compound	symmetry	functional	ρλ figure of merit along the worst transport axis [×10⁻¹⁶ Ω m²]
Pd5SbAs	#123	r2SCAN	14.2